DFT results

HfPtS3Se (space group Cm) was studied in r2SCAN+rVV10, where its ⟨d_NN⟩ (Hf site, 6-fold coordination) equals 2.575 angstrom.